Task: estimate the r²SCAN+rVV10 result for CsTlGeTe5 (space group I4/mcm).
Answer: formation enthalpy -0.44 eV atom⁻¹

Task: estimate the r2SCAN meta-GGA result for Au4Be3 (space group R-3m).
Answer: formation enthalpy -0.10 eV atom⁻¹